DFT results

According to r2SCAN+rVV10, Sb2Te2O7 [C2/m] has a Te 5p electron count per atom (filled states) of 1.9, a Te 5p-band center vs. VBM (occupied states) of -4.98 eV, an O 2p electron count per atom (filled states) of 5.0 and an O 2p-band center vs. VBM (occupied states) of -3.44 eV.